DFT results

When CdGa4SSb4 (R3m) is calculated with HSE06, the lattice thermal conductivity in its best direction at 300 K by the Boltzmann equation in HSE06 is 13.03 W/(m K) and the rise in the lattice thermal conductivity in HSE06 at 300 K with one isotope of each element is 1.6 %.
We ran HSE06 on AgGaMg2S4 (I-42m) and found that its lattice thermal conductivity in its best direction at 300 K by the Boltzmann equation in HSE06 is 3.80 W/(m K).
We ran HSE06 on ordered Ga0.25Al0.75N (Pmn2_1) (temperature: 300) and found that its lattice thermal conductivity in its best direction at 300 K by the Boltzmann equation in HSE06 is 127.09 W/(m K), its mean lattice thermal conductivity with one isotope of each element at 300 K by the Boltzmann equation in HSE06 is 124.69 W/(m K), its share of the heat-carrying phonons' scattering that is by four-phonon collisions at 300 K by the Boltzmann equation in HSE06 is 1.7 %, its free path beyond which half of the heat is carried at 300 K by the Boltzmann equation in HSE06 is 546.3 nm, its lattice thermal conductivity along a at 300 K by the Boltzmann equation in HSE06 is 121.34 W/(m K) and its lattice thermal conductivity along b at 300 K by the Boltzmann equation in HSE06 is 112.29 W/(m K).
We ran HSE06 on Ge7O16Ti (P2) and found that its lattice thermal conductivity in its best direction at 300 K by the Boltzmann equation in HSE06 is 21.12 W/(m K).
When Au2CuO4 (I4_1/a) (temperature: 300) is calculated with HSE06 (remark: without scattering by spins), the lattice thermal conductivity in its best direction at 300 K by the Boltzmann equation in HSE06 is 109.18 W/(m K), the mean lattice thermal conductivity with one isotope of each element at 300 K by the Boltzmann equation in HSE06 is 43.32 W/(m K), the lattice thermal conductivity along a at 300 K by the Boltzmann equation in HSE06 is 9.87 W/(m K), the lattice thermal conductivity along b at 300 K by the Boltzmann equation in HSE06 is 9.87 W/(m K) and the lattice thermal conductivity along c at 300 K by the Boltzmann equation in HSE06 is 109.18 W/(m K).
When ordered MgSe0.5S0.5 (P-4m2) (temperature: 300) is calculated with HSE06, the lattice thermal conductivity in its best direction at 300 K by the Boltzmann equation in HSE06 is 21.71 W/(m K), the mean lattice thermal conductivity with one isotope of each element at 300 K by the Boltzmann equation in HSE06 is 21.62 W/(m K), the share of the heat-carrying phonons' scattering that is by four-phonon collisions at 300 K by the Boltzmann equation in HSE06 is 10.6 %, the free path beyond which half of the heat is carried at 300 K by the Boltzmann equation in HSE06 is 105.8 nm, the lattice thermal conductivity along a at 300 K by the Boltzmann equation in HSE06 is 21.71 W/(m K) and the lattice thermal conductivity along b at 300 K by the Boltzmann equation in HSE06 is 21.71 W/(m K).
We ran HSE06 on AlInO3 (P6_3/mmc) and found that its lattice thermal conductivity in its best direction at 300 K by the Boltzmann equation in HSE06 is 28.78 W/(m K) and its rise in the lattice thermal conductivity in HSE06 at 300 K with one isotope of each element is 0.16 %.
When AgHg2AlTe4 (I-42m) is calculated with HSE06, the lattice thermal conductivity in its best direction at 300 K by the Boltzmann equation in HSE06 is 1.25 W/(m K).